Calculated properties

* Ra4YIr3O12 [R-3m]: r2SCAN yttrium 4d occupation number per atom 1.4, yttrium 4d band centre (filled states only, Fermi level at zero) -3.97 eV, iridium 5d occupation number per atom 6.6, iridium 5d band centre (filled states only, Fermi level at zero) -4.16 eV, oxygen 2p occupation number per atom 5.0, oxygen 2p band centre (filled states only, Fermi level at zero) -3.78 eV
* K2Mo2O5(C2O4)2·2H2O [P21/c]: r²SCAN+U+rVV10 potassium 3p occupation number per atom 6.0, barycentre of the filled part of the K 3p band referenced to the valence band edge Ev -10.62 eV, molybdenum 4d occupation number per atom 3.4, barycentre of the filled part of the Mo 4d band referenced to the valence band edge Ev -3.91 eV, hydrogen 1s occupation number per atom 0.4, barycentre of the filled part of the H 1s band referenced to the valence band edge Ev -7.09 eV
* Na2InTiS4 [P2/m]: r2SCAN indium 5s occupation number per atom 0.9, barycentre of the filled part of the In 5s band referenced to the valence band edge Ev -7.12 eV, indium 5p occupation number per atom 1.6, titanium 3d occupation number per atom 2.5, barycentre of the filled part of the Ti 3d band referenced to the valence band edge Ev -2.60 eV, sulfur 3p occupation number per atom 4.9
* Ni2RhSn [C2/m]: r2SCAN tin 5p occupation number per atom 2.9, tin 5p band centre (filled states only, Fermi level at zero) -4.40 eV
* Sn3(PO4)2 (tin(II) orthophosphate) [C2/c]: r2SCAN oxygen 2p occupation number per atom 5.0, barycentre of the filled part of the O 2p band referenced to the valence band edge Ev -4.02 eV
* Tl2SnTeO6 [P-31c]: r²SCAN+rVV10 thallium 6s occupation number per atom 1.7, barycentre of the filled part of the Tl 6s band referenced to the valence band edge Ev -3.27 eV, thallium 6p occupation number per atom 0.7, barycentre of the filled part of the Tl 6p band referenced to the valence band edge Ev -3.18 eV, tin 5s occupation number per atom 0.7, barycentre of the filled part of the Sn 5s band referenced to the valence band edge Ev -7.28 eV
* Pd2Pt8In [C2/m]: r2SCAN palladium 4d occupation number per atom 9.2, palladium 4d band centre (filled states only, Fermi level at zero) -2.70 eV, platinum 5d occupation number per atom 9.0, platinum 5d band centre (filled states only, Fermi level at zero) -3.22 eV, indium 5s occupation number per atom 1.1, indium 5s band centre (filled states only, Fermi level at zero) -7.24 eV
* Na2AgInBr6 [R3]: r²SCAN+rVV10 silver 4d occupation number per atom 9.9, barycentre of the filled part of the Ag 4d band referenced to the valence band edge Ev -1.94 eV, indium 5s occupation number per atom 0.9, barycentre of the filled part of the In 5s band referenced to the valence band edge Ev -6.02 eV, indium 5p occupation number per atom 1.5, bromine 4p occupation number per atom 5.5
* Sc4Pd7Ge6 [Im-3m]: r2SCAN scandium 3d occupation number per atom 1.8, scandium 3d band centre (filled states only, Fermi level at zero) -2.51 eV, palladium 4d occupation number per atom 9.2, palladium 4d band centre (filled states only, Fermi level at zero) -4.00 eV, germanium 4s occupation number per atom 1.5, germanium 4s band centre (filled states only, Fermi level at zero) -9.09 eV
* NaCaCeBr6 [P-31c]: r²SCAN+U cerium 5d occupation number per atom 1.6, cerium 4f occupation number per atom 1.2, barycentre of the filled part of the Ce 4f band referenced to the valence band edge Ev -0.13 eV, bromine 4p occupation number per atom 5.5, barycentre of the filled part of the Br 4p band referenced to the valence band edge Ev -2.32 eV
* RuZn2Al [Immm]: r2SCAN ruthenium 4d occupation number per atom 7.9, ruthenium 4d band centre (filled states only, Fermi level at zero) -2.38 eV, zinc 3d occupation number per atom 9.9, zinc 3d band centre (filled states only, Fermi level at zero) -7.66 eV, aluminum 3p occupation number per atom 2.5, aluminum 3p band centre (filled states only, Fermi level at zero) -4.43 eV
* MgMn2(PO4)2F2 [P-1]: r²SCAN+U manganese 3d occupation number per atom 4.8, barycentre of the filled part of the Mn 3d band referenced to the valence band edge Ev -3.33 eV, phosphorus 3p occupation number per atom 1.0, barycentre of the filled part of the P 3p band referenced to the valence band edge Ev -5.46 eV, oxygen 2p occupation number per atom 5.1, barycentre of the filled part of the O 2p band referenced to the valence band edge Ev -3.28 eV
* CoTaWO6 [P42nm]: r²SCAN+U cobalt 3d occupation number per atom 7.2, barycentre of the filled part of the Co 3d band referenced to the valence band edge Ev -3.22 eV, tantalum 5d occupation number per atom 2.3, barycentre of the filled part of the Ta 5d band referenced to the valence band edge Ev -5.47 eV, tungsten 5d occupation number per atom 3.2, barycentre of the filled part of the W 5d band referenced to the valence band edge Ev -4.82 eV
* Sc2FeSi2 [C2/m]: r2SCAN scandium 3d occupation number per atom 1.9, scandium 3d band centre (filled states only, Fermi level at zero) -2.01 eV, iron 3d occupation number per atom 6.9, iron 3d band centre (filled states only, Fermi level at zero) -2.22 eV, silicon 3p occupation number per atom 3.2, silicon 3p band centre (filled states only, Fermi level at zero) -3.19 eV
* Sc4InAl3 [Pmma]: r2SCAN scandium 3d occupation number per atom 1.9, scandium 3d band centre (filled states only, Fermi level at zero) -1.69 eV, indium 5s occupation number per atom 1.1, indium 5s band centre (filled states only, Fermi level at zero) -6.32 eV, indium 5p occupation number per atom 2.5, indium 5p band centre (filled states only, Fermi level at zero) -2.81 eV
* Ba2La2Cu2Ti2O11 [P4/mmm]: r²SCAN+U barium 5p occupation number per atom 5.9, barycentre of the filled part of the Ba 5p band referenced to the valence band edge Ev -11.04 eV, lanthanum 5d occupation number per atom 1.1, barycentre of the filled part of the La 5d band referenced to the valence band edge Ev -2.97 eV, lanthanum 4f occupation number per atom 0.2, barycentre of the filled part of the La 4f band referenced to the valence band edge Ev -1.80 eV
* CoRu4Ga5 [P4/mmm]: r2SCAN cobalt 3d occupation number per atom 8.0, cobalt 3d band centre (filled states only, Fermi level at zero) -1.64 eV, ruthenium 4d occupation number per atom 7.5, ruthenium 4d band centre (filled states only, Fermi level at zero) -2.10 eV, gallium 4s occupation number per atom 1.0, gallium 4s band centre (filled states only, Fermi level at zero) -7.54 eV
* BaZnAlF7 [P21/c]: r2SCAN barium 5p occupation number per atom 5.9, barycentre of the filled part of the Ba 5p band referenced to the valence band edge Ev -9.05 eV, zinc 3d occupation number per atom 10, barycentre of the filled part of the Zn 3d band referenced to the valence band edge Ev -2.56 eV, aluminum 3p occupation number per atom 0.5, barycentre of the filled part of the Al 3p band referenced to the valence band edge Ev -3.80 eV
* Ba6Rh2PdAg [R3]: r2SCAN silver 4d occupation number per atom 9.9, silver 4d band centre (filled states only, Fermi level at zero) -5.02 eV
* Y3SnB [Pm-3m]: r2SCAN yttrium 4d occupation number per atom 1.9, yttrium 4d band centre (filled states only, Fermi level at zero) -1.77 eV, tin 5s occupation number per atom 1.4, tin 5s band centre (filled states only, Fermi level at zero) -7.14 eV, tin 5p occupation number per atom 3.3, tin 5p band centre (filled states only, Fermi level at zero) -1.85 eV
* TlCuI2Br6 [P-1]: r²SCAN+rVV10 thallium 6s occupation number per atom 1.6, barycentre of the filled part of the Tl 6s band referenced to the valence band edge Ev -4.86 eV, thallium 6p occupation number per atom 1.2, copper 3d occupation number per atom 9.5, barycentre of the filled part of the Cu 3d band referenced to the valence band edge Ev -2.56 eV, iodine 5p occupation number per atom 4.7
* Sc3HfIn [P21/m]: r2SCAN scandium 3d occupation number per atom 1.8, scandium 3d band centre (filled states only, Fermi level at zero) -1.10 eV, hafnium 5d occupation number per atom 3.1, hafnium 5d band centre (filled states only, Fermi level at zero) -1.20 eV, indium 5s occupation number per atom 1.2, indium 5s band centre (filled states only, Fermi level at zero) -5.97 eV
* Mg2TiRh4In [P4/mmm]: r2SCAN indium 5p occupation number per atom 2.5, indium 5p band centre (filled states only, Fermi level at zero) -3.39 eV
* trirutile Al2TeO6: r2SCAN oxygen 2p occupation number per atom 5.1, barycentre of the filled part of the O 2p band referenced to the valence band edge Ev -3.31 eV
* La2YSi2 [P4/mbm]: r2SCAN lanthanum 5d occupation number per atom 2.2, lanthanum 5d band centre (filled states only, Fermi level at zero) -1.77 eV, lanthanum 4f occupation number per atom 0.1, lanthanum 4f band centre (filled states only, Fermi level at zero) -1.38 eV, yttrium 4d occupation number per atom 1.8, yttrium 4d band centre (filled states only, Fermi level at zero) -1.58 eV
* Pd4Sn3 [I4/mmm]: r2SCAN palladium 4d occupation number per atom 9.4, palladium 4d band centre (filled states only, Fermi level at zero) -3.30 eV, tin 5s occupation number per atom 1.4, tin 5s band centre (filled states only, Fermi level at zero) -7.71 eV, tin 5p occupation number per atom 2.5, tin 5p band centre (filled states only, Fermi level at zero) -4.04 eV
* AcSbOS2 [P4/nmm]: r²SCAN+rVV10 actinium 6d occupation number per atom 1.2, barycentre of the filled part of the Ac 6d band referenced to the valence band edge Ev -2.70 eV, actinium 5f occupation number per atom 0.4, barycentre of the filled part of the Ac 5f band referenced to the valence band edge Ev -2.05 eV, antimony 5s occupation number per atom 1.9, barycentre of the filled part of the Sb 5s band referenced to the valence band edge Ev -8.57 eV
* YZr2Ga9 [P4/mmm]: r2SCAN gallium 4p occupation number per atom 2.0, gallium 4p band centre (filled states only, Fermi level at zero) -3.93 eV
* Ta2Co2InSb [I-42d]: r2SCAN indium 5p occupation number per atom 2.6, barycentre of the filled part of the In 5p band referenced to the valence band edge Ev -2.30 eV, antimony 5s occupation number per atom 1.4, barycentre of the filled part of the Sb 5s band referenced to the valence band edge Ev -10.40 eV, antimony 5p occupation number per atom 3.5, barycentre of the filled part of the Sb 5p band referenced to the valence band edge Ev -3.94 eV
* L12 Pd3Pt [Pm-3m]: r2SCAN palladium 4d occupation number per atom 9.2, palladium 4d band centre (filled states only, Fermi level at zero) -2.70 eV, platinum 5d occupation number per atom 8.9, platinum 5d band centre (filled states only, Fermi level at zero) -2.98 eV
* La2Zn5Al3 [Ibam]: r2SCAN lanthanum 5d occupation number per atom 2.6, lanthanum 5d band centre (filled states only, Fermi level at zero) -1.94 eV, lanthanum 4f occupation number per atom 0.1, lanthanum 4f band centre (filled states only, Fermi level at zero) -1.49 eV, zinc 3d occupation number per atom 9.9, zinc 3d band centre (filled states only, Fermi level at zero) -7.40 eV
* ScNiIrSi2 [I-4m2]: r2SCAN silicon 3p occupation number per atom 3.1, silicon 3p band centre (filled states only, Fermi level at zero) -4.49 eV